First-principles data

Task: estimate the r²SCAN+rVV10 result for ZnTiSb2O6 [I-42d].
Answer: volume 15.1 Å³/atom

Task: estimate the DFT-r2SCAN result for RbTlOsF6 [P312].
Answer: net magnetic moment 0.00 μB/atom

Q: What does r²SCAN+rVV10 give for Rb2Rh3Se4 [Fmmm]?
A: The field gradient Vzz (Rb) is -2.41 ×10²¹ V/m², the field gradient's asymmetry (Rb) is 0.64, the quadrupole coupling size (Rb) is 7.78 MHz, the highest NQR line (Rb) is 4.15 MHz, the field gradient Vzz (Se) is -8.30 ×10²¹ V/m² and the field gradient's asymmetry (Se) is 0.08.

Q: What does r²SCAN + SOC give for Cs4Mn3Cl10 [I4/mmm]?
A: The magnetic anisotropy constant is 0.0053 MJ/m³ and the magnetic anisotropy energy is 0.0053 meV per magnetic atom.

Task: estimate the DFT-r2SCAN result for TmLu2Fe9 [R-3m] (remark: 4f moments left out).
Answer: net magnetic moment 1.62 μB/atom

Q: What does r²SCAN + SOC give for Sr3SnSe4 [P4/mmm] (remark: The undoped crystal's own electrons and holes change the coefficient by 10 μV/K or more up to 10¹⁸ per cm³ at 900 K, and the second set's often at heavier doping and lower temperature too. Those values hang on the gap, and on giving electrons and holes the same relaxation time. r2SCAN usually makes a gap too narrow. HSE06 gives these bands a gap of 0.96 eV)?
A: The undoped Seebeck coefficient (a, 600 K) is 37 μV/K, the undoped Seebeck coefficient (a, 900 K) is 17 μV/K and the undoped Seebeck coefficient (c, 600 K) is -45 μV/K.

Task: estimate the DFT-PBEsol result for Hf2B3 [Cmcm].
Answer: resistivity at 300 K of a square wire 8 nm wide 20.7 μΩ cm

Task: estimate the r²SCAN+U result for BiMn3(BO3)4 [C2].
Answer: isochoric specific heat at 298 K 0.521 J/(g K)

Q: What does r²SCAN + SOC give for electrons in the conduction band of TlAsF6 [R-3]?
A: The highest power factor over relaxation time (300 K) is 12 ×10¹⁰ W/(m K² s), the highest power factor over relaxation time (600 K) is 32 ×10¹⁰ W/(m K² s) and the highest power factor over relaxation time (900 K) is 49 ×10¹⁰ W/(m K² s).

Q: What does DFT-r2SCAN give for BaSr2Hf2O7 [I4/mmm]?
A: The field gradient Vzz (Ba) is 2.89 ×10²¹ V/m², the field gradient's asymmetry (Ba) is 0.00, the quadrupole coupling size (Ba) is 16.5 MHz, the highest NQR line (Ba) is 8.25 MHz, the field gradient Vzz (Sr) is -7.98 ×10²¹ V/m² and the field gradient's asymmetry (Sr) is 0.00.

Q: What does DFT-r2SCAN give for Ba2Pd [P-3m1]?
A: The shear modulus is 6 GPa and the Young's modulus is 15 GPa.

Q: What does r²SCAN+U give for Cr4WF12 [I4/mmm]?
A: The field gradient Vzz (Cr) is 5.07 ×10²¹ V/m², the field gradient's asymmetry (Cr) is 0.49, the quadrupole coupling size (Cr) is 18.4 MHz, the highest NQR line (Cr) is 9.57 MHz, the field gradient Vzz (W) is -3.48 ×10²¹ V/m² and the field gradient's asymmetry (W) is 0.00.

Q: What does DFT-r2SCAN give for LaAu3Ga2 [C2/m]?
A: The states at the Fermi level is 0.49 per eV per atom.

Task: estimate the DFT-HSE06 result for Ba2GaGeN [P21/m].
Answer: calculated least direct gap 0.80 eV and calculated band gap with spin-orbit coupling 0.38 eV

Q: What does r²SCAN+U give for RbCo2O4 [Pmmn]?
A: The volume is 13.0 Å³/atom.

Q: What does DFT-PBEsol give for NaReF6 [Fm-3m]?
A: The elastic constant C44 is 3.56 GPa, the largest spin moment on one atom is 1.078 μB, the Poisson's ratio (Hill average) is 0.328, the longitudinal speed of sound in a polycrystal is 2.989 km/s, the transverse speed of sound in a polycrystal is 1.513 km/s and the elastic Debye temperature is 191.4 K.